First-principles data

tetragonal InTiHf2C (P4/mmm) by DFT-r2SCAN => optical reflectivity R at 450 nm 52 %, optical reflectivity R at 550 nm 48 %, optical reflectivity R at 633 nm 42 %, optical reflectivity R at 650 nm 41 %
orthorhombic La3As2Te (Immm) by r²SCAN+rVV10 => optical reflectivity R at 450 nm 30 %, optical reflectivity R at 550 nm 32 %, optical reflectivity R at 633 nm 31 %, optical reflectivity R at 650 nm 30 %
tetragonal Rh2RuTa3 (P4/mmm) by DFT-r2SCAN => optical reflectivity R at 450 nm 55 %, optical reflectivity R at 550 nm 54 %, optical reflectivity R at 633 nm 53 %, optical reflectivity R at 650 nm 52 %
hexagonal V2CSe (P6_3/mmc) by DFT-r2SCAN => optical reflectivity R at 450 nm 43 %, optical reflectivity R at 550 nm 41 %, optical reflectivity R at 633 nm 47 %, optical reflectivity R at 650 nm 49 %
cubic InPr3O (Pm-3m) by DFT-r2SCAN => optical reflectivity R at 450 nm 57 %, optical reflectivity R at 550 nm 61 %, optical reflectivity R at 633 nm 59 %, optical reflectivity R at 650 nm 58 %
tetragonal GaInCa2 (P4/mmm) by DFT-r2SCAN => optical reflectivity R at 450 nm 54 %, optical reflectivity R at 550 nm 62 %, optical reflectivity R at 633 nm 70 %, optical reflectivity R at 650 nm 70 %
La2Ru2CP2 (C2/m) by DFT-r2SCAN => optical reflectivity R at 450 nm 42 %, optical reflectivity R at 550 nm 47 %, optical reflectivity R at 633 nm 51 %, optical reflectivity R at 650 nm 51 %
C49 HfSi2 (Cmcm) by DFT-r2SCAN => optical reflectivity R at 450 nm 52 %, optical reflectivity R at 550 nm 53 %, optical reflectivity R at 633 nm 53 %, optical reflectivity R at 650 nm 53 %
tetragonal Sn4In3 (I4/mmm) by DFT-r2SCAN => optical reflectivity R at 450 nm 88 %, optical reflectivity R at 550 nm 87 %, optical reflectivity R at 633 nm 86 %, optical reflectivity R at 650 nm 86 %
orthorhombic Ga2Hf (Cmmm) by DFT-r2SCAN => optical reflectivity R at 450 nm 56 %, optical reflectivity R at 550 nm 55 %, optical reflectivity R at 633 nm 56 %, optical reflectivity R at 650 nm 55 %
La3YRu2 (C2/m) by DFT-r2SCAN => optical reflectivity R at 450 nm 48 %, optical reflectivity R at 550 nm 48 %, optical reflectivity R at 633 nm 47 %, optical reflectivity R at 650 nm 47 %
TaVMo6 (P4/mmm) by DFT-r2SCAN => optical reflectivity R at 450 nm 59 %, optical reflectivity R at 550 nm 59 %, optical reflectivity R at 633 nm 60 %, optical reflectivity R at 650 nm 60 %